Calculated properties

* ErHCl [R-3m], mobile holes (h⁺): r2SCAN + spin-orbit coupling (remark: The undoped crystal's own electrons and holes change the coefficient by 10 μV/K or more up to 10²⁰ per cm³ at 300 K, up to 10²⁰ at 600 K and up to 10²¹ at 900 K, and the second set's often at heavier doping and lower temperature too. Those values, of which some even have their sign reversed, hang on the overlap, and on giving electrons and holes the same relaxation time. r2SCAN can close a real gap. In the DFT code and without spin-orbit coupling, HSE06 gives these bands no gap) Seebeck coefficient at 900 K and a carrier concentration of 1e+18 cm⁻³ -36 uV/K, Seebeck coefficient at 900 K and a carrier concentration of 1e+19 cm⁻³ -36 uV/K, Seebeck coefficient at 900 K and a carrier concentration of 1e+20 cm⁻³ -33 uV/K, Seebeck coefficient at 900 K and a carrier concentration of 1e+21 cm⁻³ 11 uV/K
* CsTa(PO4)2 [C2/m], negative charge carriers (e⁻): HSE06 + spin-orbit coupling Seebeck coefficient at 900 K and a carrier concentration of 1e+18 cm⁻³ -722 uV/K, Seebeck coefficient at 900 K and a carrier concentration of 1e+19 cm⁻³ -524 uV/K, Seebeck coefficient at 900 K and a carrier concentration of 1e+20 cm⁻³ -328 uV/K, Seebeck coefficient at 900 K and a carrier concentration of 1e+21 cm⁻³ -146 uV/K
* Ag8Te3Se [P1], mobile holes (h⁺): HSE06 + spin-orbit coupling Seebeck coefficient at 900 K and a carrier concentration of 1e+18 cm⁻³ -113 uV/K, Seebeck coefficient at 900 K and a carrier concentration of 1e+19 cm⁻³ 368 uV/K, Seebeck coefficient at 900 K and a carrier concentration of 1e+20 cm⁻³ 273 uV/K, Seebeck coefficient at 900 K and a carrier concentration of 1e+21 cm⁻³ 98 uV/K
* Sb2TeS5 [Cmcm], electrons: r2SCAN + spin-orbit coupling (remark: The undoped crystal's own electrons and holes change the coefficient by 10 μV/K or more up to 10¹⁸ per cm³ at 600 K and up to 10¹⁹ at 900 K, and the second set's often at heavier doping and lower temperature too. Those values hang on the gap, and on giving electrons and holes the same relaxation time. r2SCAN usually makes a gap too narrow) Seebeck coefficient at 900 K and a carrier concentration of 1e+18 cm⁻³ -224 uV/K, Seebeck coefficient at 900 K and a carrier concentration of 1e+19 cm⁻³ -259 uV/K, Seebeck coefficient at 900 K and a carrier concentration of 1e+20 cm⁻³ -199 uV/K, Seebeck coefficient at 900 K and a carrier concentration of 1e+21 cm⁻³ -21 uV/K
* Na3Bi [Fm-3m], mobile holes (h⁺): HSE06 + spin-orbit coupling Seebeck coefficient at 900 K and a carrier concentration of 1e+18 cm⁻³ -83 uV/K, Seebeck coefficient at 900 K and a carrier concentration of 1e+19 cm⁻³ -49 uV/K, Seebeck coefficient at 900 K and a carrier concentration of 1e+20 cm⁻³ 170 uV/K, Seebeck coefficient at 900 K and a carrier concentration of 1e+21 cm⁻³ 114 uV/K
* Ge3TeSe2 [P3m1], negative charge carriers (e⁻): HSE06 + spin-orbit coupling Seebeck coefficient at 900 K and a carrier concentration of 1e+18 cm⁻³ -169 uV/K, Seebeck coefficient at 900 K and a carrier concentration of 1e+19 cm⁻³ -343 uV/K, Seebeck coefficient at 900 K and a carrier concentration of 1e+20 cm⁻³ -205 uV/K, Seebeck coefficient at 900 K and a carrier concentration of 1e+21 cm⁻³ -103 uV/K
* Zn2Si2AsP3 [C2], mobile holes (h⁺): HSE06 + spin-orbit coupling Seebeck coefficient at 900 K and a carrier concentration of 1e+18 cm⁻³ 680 uV/K, Seebeck coefficient at 900 K and a carrier concentration of 1e+19 cm⁻³ 482 uV/K, Seebeck coefficient at 900 K and a carrier concentration of 1e+20 cm⁻³ 294 uV/K, Seebeck coefficient at 900 K and a carrier concentration of 1e+21 cm⁻³ 136 uV/K
* MgZn2N2 [P-3m1], negative charge carriers (e⁻): HSE06 + spin-orbit coupling Seebeck coefficient at 900 K and a carrier concentration of 1e+18 cm⁻³ -398 uV/K, Seebeck coefficient at 900 K and a carrier concentration of 1e+19 cm⁻³ -210 uV/K, Seebeck coefficient at 900 K and a carrier concentration of 1e+20 cm⁻³ -75 uV/K
* PbZrO4 [I4_1/a], mobile holes (h⁺): HSE06 + spin-orbit coupling Seebeck coefficient at 900 K and a carrier concentration of 1e+18 cm⁻³ 841 uV/K, Seebeck coefficient at 900 K and a carrier concentration of 1e+19 cm⁻³ 643 uV/K, Seebeck coefficient at 900 K and a carrier concentration of 1e+20 cm⁻³ 446 uV/K, Seebeck coefficient at 900 K and a carrier concentration of 1e+21 cm⁻³ 261 uV/K
* La3Ga4Cl [I4/mcm], negative charge carriers (e⁻): r2SCAN + spin-orbit coupling (remark: The undoped crystal's own electrons and holes change the coefficient by 10 μV/K or more up to 10²¹ per cm³ at 300 K, up to 10²¹ at 600 K and up to 10²¹ at 900 K, and the second set's often at heavier doping and lower temperature too. Those values, of which some even have their sign reversed, hang on the overlap, and on giving electrons and holes the same relaxation time. r2SCAN can close a real gap. HSE06 gives these bands no gap) Seebeck coefficient at 900 K and a carrier concentration of 1e+18 cm⁻³ 3 uV/K, Seebeck coefficient at 900 K and a carrier concentration of 1e+19 cm⁻³ 3 uV/K, Seebeck coefficient at 900 K and a carrier concentration of 1e+20 cm⁻³ 3 uV/K, Seebeck coefficient at 900 K and a carrier concentration of 1e+21 cm⁻³ 10 uV/K
* Zn5Te4Se [P3m1], negative charge carriers (e⁻): r2SCAN + spin-orbit coupling (remark: The undoped crystal's own electrons and holes change the coefficient by 10 μV/K or more up to 10¹⁸ per cm³ at 900 K, and the second set's often at heavier doping and lower temperature too. Those values hang on the gap, and on giving electrons and holes the same relaxation time. r2SCAN usually makes a gap too narrow. HSE06 gives these bands a gap of 1.22 eV) Seebeck coefficient at 900 K and a carrier concentration of 1e+18 cm⁻³ -395 uV/K, Seebeck coefficient at 900 K and a carrier concentration of 1e+19 cm⁻³ -212 uV/K, Seebeck coefficient at 900 K and a carrier concentration of 1e+20 cm⁻³ -64 uV/K
* SnP3 [R-3m], electrons: r2SCAN + spin-orbit coupling (remark: The undoped crystal's own electrons and holes change the coefficient by 10 μV/K or more up to 10²¹ per cm³ at 300 K, up to 10²¹ at 600 K and up to 10²¹ at 900 K, and the second set's often at heavier doping and lower temperature too. Those values, of which some even have their sign reversed, hang on the overlap, and on giving electrons and holes the same relaxation time. r2SCAN can close a real gap. HSE06 gives these bands no gap) Seebeck coefficient at 900 K and a carrier concentration of 1e+18 cm⁻³ 9 uV/K, Seebeck coefficient at 900 K and a carrier concentration of 1e+19 cm⁻³ 9 uV/K, Seebeck coefficient at 900 K and a carrier concentration of 1e+20 cm⁻³ 9 uV/K, Seebeck coefficient at 900 K and a carrier concentration of 1e+21 cm⁻³ 11 uV/K
* BaAl2Si2O8 [P-3], mobile holes (h⁺): HSE06 + spin-orbit coupling (remark: The holes are so heavy that they may hop rather than move in bands, which the calculation assumes) Seebeck coefficient at 900 K and a carrier concentration of 1e+18 cm⁻³ 898 uV/K, Seebeck coefficient at 900 K and a carrier concentration of 1e+19 cm⁻³ 700 uV/K, Seebeck coefficient at 900 K and a carrier concentration of 1e+20 cm⁻³ 502 uV/K, Seebeck coefficient at 900 K and a carrier concentration of 1e+21 cm⁻³ 304 uV/K
* Pb3TiO6 [Cmc2_1], negative charge carriers (e⁻): HSE06 + spin-orbit coupling Seebeck coefficient at 900 K and a carrier concentration of 1e+18 cm⁻³ -608 uV/K, Seebeck coefficient at 900 K and a carrier concentration of 1e+19 cm⁻³ -411 uV/K, Seebeck coefficient at 900 K and a carrier concentration of 1e+20 cm⁻³ -222 uV/K, Seebeck coefficient at 900 K and a carrier concentration of 1e+21 cm⁻³ -69 uV/K
* HfZr3O8 [P-1], electrons: HSE06 + spin-orbit coupling Seebeck coefficient at 900 K and a carrier concentration of 1e+18 cm⁻³ -737 uV/K, Seebeck coefficient at 900 K and a carrier concentration of 1e+19 cm⁻³ -539 uV/K, Seebeck coefficient at 900 K and a carrier concentration of 1e+20 cm⁻³ -342 uV/K, Seebeck coefficient at 900 K and a carrier concentration of 1e+21 cm⁻³ -158 uV/K
* SrMgSi [Pnma], electrons: HSE06 + spin-orbit coupling Seebeck coefficient at 900 K and a carrier concentration of 1e+18 cm⁻³ -90 uV/K, Seebeck coefficient at 900 K and a carrier concentration of 1e+19 cm⁻³ -218 uV/K, Seebeck coefficient at 900 K and a carrier concentration of 1e+20 cm⁻³ -235 uV/K, Seebeck coefficient at 900 K and a carrier concentration of 1e+21 cm⁻³ -123 uV/K
* Li6MoN4 [P4_2/nmc], mobile holes (h⁺): r2SCAN + spin-orbit coupling Seebeck coefficient at 900 K and a carrier concentration of 1e+18 cm⁻³ 799 uV/K, Seebeck coefficient at 900 K and a carrier concentration of 1e+19 cm⁻³ 601 uV/K, Seebeck coefficient at 900 K and a carrier concentration of 1e+20 cm⁻³ 404 uV/K, Seebeck coefficient at 900 K and a carrier concentration of 1e+21 cm⁻³ 216 uV/K
* Ba2Sr(PO4)2 [R-3m], mobile holes (h⁺): r2SCAN + spin-orbit coupling Seebeck coefficient at 900 K and a carrier concentration of 1e+18 cm⁻³ 820 uV/K, Seebeck coefficient at 900 K and a carrier concentration of 1e+19 cm⁻³ 622 uV/K, Seebeck coefficient at 900 K and a carrier concentration of 1e+20 cm⁻³ 424 uV/K, Seebeck coefficient at 900 K and a carrier concentration of 1e+21 cm⁻³ 227 uV/K
* BiSbTe3 [R3m], negative charge carriers (e⁻): r2SCAN + spin-orbit coupling (remark: The undoped crystal's own electrons and holes change the coefficient by 10 μV/K or more up to 10¹⁹ per cm³ at 300 K, up to 10¹⁹ at 600 K and up to 10²⁰ at 900 K, and the second set's often at heavier doping and lower temperature too. Those values, of which some even have their sign reversed, hang on the gap, and on giving electrons and holes the same relaxation time. r2SCAN usually makes a gap too narrow. HSE06 gives these bands a gap of 0.06 eV) Seebeck coefficient at 900 K and a carrier concentration of 1e+20 cm⁻³ -97 uV/K, Seebeck coefficient at 900 K and a carrier concentration of 1e+21 cm⁻³ -89 uV/K
* ZnAl2SeS3 [P1], mobile holes (h⁺): r2SCAN + spin-orbit coupling Seebeck coefficient at 900 K and a carrier concentration of 1e+18 cm⁻³ 790 uV/K, Seebeck coefficient at 900 K and a carrier concentration of 1e+19 cm⁻³ 592 uV/K, Seebeck coefficient at 900 K and a carrier concentration of 1e+20 cm⁻³ 394 uV/K, Seebeck coefficient at 900 K and a carrier concentration of 1e+21 cm⁻³ 202 uV/K
* BaSe2O5 [P2_1/c], negative charge carriers (e⁻): r2SCAN + spin-orbit coupling Seebeck coefficient at 900 K and a carrier concentration of 1e+18 cm⁻³ -774 uV/K, Seebeck coefficient at 900 K and a carrier concentration of 1e+19 cm⁻³ -575 uV/K, Seebeck coefficient at 900 K and a carrier concentration of 1e+20 cm⁻³ -377 uV/K, Seebeck coefficient at 900 K and a carrier concentration of 1e+21 cm⁻³ -178 uV/K
* In2TeS5 [P1], mobile holes (h⁺): HSE06 + spin-orbit coupling Seebeck coefficient at 900 K and a carrier concentration of 1e+18 cm⁻³ 789 uV/K, Seebeck coefficient at 900 K and a carrier concentration of 1e+19 cm⁻³ 591 uV/K, Seebeck coefficient at 900 K and a carrier concentration of 1e+20 cm⁻³ 393 uV/K, Seebeck coefficient at 900 K and a carrier concentration of 1e+21 cm⁻³ 197 uV/K
* SrHgO2 [R-3m], negative charge carriers (e⁻): HSE06 + spin-orbit coupling Seebeck coefficient at 900 K and a carrier concentration of 1e+18 cm⁻³ -758 uV/K, Seebeck coefficient at 900 K and a carrier concentration of 1e+19 cm⁻³ -559 uV/K, Seebeck coefficient at 900 K and a carrier concentration of 1e+20 cm⁻³ -362 uV/K, Seebeck coefficient at 900 K and a carrier concentration of 1e+21 cm⁻³ -174 uV/K
* LiSr2ReO6 [I4/m], mobile holes (h⁺): HSE06 + spin-orbit coupling Seebeck coefficient at 900 K and a carrier concentration of 1e+18 cm⁻³ 871 uV/K, Seebeck coefficient at 900 K and a carrier concentration of 1e+19 cm⁻³ 672 uV/K, Seebeck coefficient at 900 K and a carrier concentration of 1e+20 cm⁻³ 474 uV/K, Seebeck coefficient at 900 K and a carrier concentration of 1e+21 cm⁻³ 276 uV/K